Simulation summary

[r²SCAN and r²SCAN+rVV10] rhombohedral ordered MgTe0.5S0.5 [R3m] (remark: signs depend on the cell's orientation): lattice-mediated part of the Pockels coefficient r13 = 0.14 pm/V, lattice-mediated part of the Pockels coefficient r33 = 1.46 pm/V, lattice-mediated part of the Pockels coefficient r51 = -0.28 pm/V, lattice-mediated part of the Pockels coefficient r22 = -0.45 pm/V
[r²SCAN+rVV10] triclinic C13H14ClN3O3Pt [P-1]: N 2p PDOS per atom integrated over occupied states = 3.2, mean energy of the filled nitrogen 2p states measured from the valence band edge = -6.54 eV, H 1s PDOS per atom integrated over occupied states = 0.6, mean energy of the filled hydrogen 1s states measured from the valence band edge = -6.76 eV, Pt 5d PDOS per atom integrated over occupied states = 8.4, mean energy of the filled platinum 5d states measured from the valence band edge = -2.63 eV
[r²SCAN with HSE06 band edges] LaTmO3 [Pnma], O vacancy, site 4c at 0.45 0.25 0.62, in the growth that favours it most (remark: further charges may be stable): defect formation energy of the +2 charge state for EF at the valence band edge = -6.62 eV, defect formation energy of the +1 charge state for EF at the valence band edge = -3.38 eV, defect formation energy of the 0 charge state for EF at the valence band edge = 0.92 eV, defect formation energy of the -1 charge state for EF at the valence band edge = 6.46 eV, defect formation energy of the -2 charge state for EF at the valence band edge = 12.03 eV
[r2SCAN] tetragonal Sc5RhPt4 [P4/mmm]: Sc–Rh nearest-neighbor distance = 2.81 Å, Sc–Pt nearest-neighbor distance = 2.83 Å
[PBEsol] chalcopyrite MgSiP2 [I-42d], +1% uniaxial strain along [100]: calculated energy band gap = 1.1 eV [expt.: unstrained MgSiP2 (chalcopyrite, I-42d): band gap 2.03 eV (298 K, pseudodirect, E perpendicular to c, photoconductivity)]
[r²SCAN+rVV10] trigonal CaMn2Sb2 [P-3m1]: relative change in cell parameter a (%) for a relative volume change of 1% = 0.32, Δc/c0 in percent at a ΔV/V0 of 1% = 0.37
[r2SCAN] monoclinic Ti8C3N2 [C2/m]: formation energy per atom = -1.2 eV/atom
[LDA] rhombohedral TiSnPtS6 [R3], (0001)-plane biaxial strain: -1%: hole effective mass (harmonic mean over directions) = 0.869 m0, strain-induced change in total energy = 1.084 meV/atom, average in-plane stress (σxx + σyy)/2 (tensile > 0) = -1.126 GPa
[r2SCAN] cubic Sr3Ir4Al4 [I-43m]: density of states at the Fermi energy including spin-orbit interaction = 0.54 per eV per atom
[PET-MAD-S 1.6 (machine-learned potential)] hexagonal CdAgZn [P-6m2] (remark: without LO-TO splitting): highest Γ-point phonon frequency = 168 cm-1
[rVV10] monoclinic C18H14N2O2Te2 [P2_1/c] (remark: without LO-TO splitting): highest Γ-point phonon frequency = 3118 cm-1
[r2SCAN] trigonal Rb2PbF6 (rubidium hexafluoroplumbate) [P-3m1]: electric field gradient Vzz at Rb = -1.73 ×10²¹ V/m², ηQ(Rb) = 0.00, Rb NQCC (absolute value) = 5.58 MHz, frequency of the uppermost Rb NQR line = 2.79 MHz, electric field gradient Vzz at Pb = 9.97 ×10²¹ V/m², ηQ(Pb) = 0.00
[r2SCAN] monoclinic Ag3Sc2SnSe6 [C2/m]: ρ × λ (worst axis) = 144 ×10⁻¹⁶ Ω m²
[PET-OMat-S (machine-learned potential)] Pt2CuIn [I4/mmm], (100) surface, 6.0 Å film: surface formation energy = 1.4 J m⁻²
[PBEsol] hexagonal NbIrCo [P6_3/mmc], uniaxial [11-20] strain of +3.6%: near-Fermi-level density of states (DOS, window half-width ≈ 0.2 eV) = 0.794 states/eV per atom, strain-induced change in total energy = 18.76 meV/atom, longitudinal stress in uniaxial tension (+) or compression (−) = 12.20 GPa
[r²SCAN with HSE06 band edges] monoclinic Y4C7 [P2_1/c], substitutional aluminum impurity at the carbon site, at (0, 0, 0) on Wyckoff site 2a, growth optimized to form this defect (remark: further charges may be stable): defect formation energy of the +3 charge state for EF at the valence band edge = 2.02 eV, defect formation energy of the +2 charge state for EF at the valence band edge = 2.27 eV, defect formation energy of the +1 charge state for EF at the valence band edge = 2.55 eV
[HSE06] monoclinic Ho2CuB4O10 [P2_1/c] (remark: 4f levels left out): calculated energy band gap = 3.8 eV
[r2SCAN] tetragonal Ta4Fe4Si7 [I4/mmm]: logarithmic derivative of the magnetic moment with respect to volume = 2.87, bulk modulus = 206 GPa
[r2SCAN] monoclinic CrTi4Se8 [C2/m]: C11 = 66.6 GPa, C12 = 24.6 GPa, C13 = 22.6 GPa, C22 = 125 GPa, C23 = 29.7 GPa, C33 = 127 GPa
[r²SCAN shifted to the HSE06 gap] orthorhombic RbInH2 [Cmcm]: calculated absorption onset energy minus bandgap = 0.04 eV, optical absorption edge at 10 μm⁻¹ (direct transitions only) = 1.75 eV, η_max of an ideal 0.5 μm thick solar cell (direct transitions only) = 30.7 %
[r²SCAN+U] rhombohedral Rb2Mg3NpF12 [R-3m]: spontaneous magnetization = 0.13 T
[r2SCAN] tetragonal CrMnAl2 [P4mm]: logarithmic derivative of the magnetic moment with respect to volume = 1.63, bulk modulus = 93.1 GPa
[r2SCAN] rhombohedral CsRb2LaCl6 [R3]: r2SCAN band gap without spin-orbit coupling = 5.33 eV
[r2SCAN] tetragonal ordered Hf0.2Zr0.8Ru [P4/mmm]: absorptive part ε2 of the interband dielectric function averaged from 800 to 2500 nm = 29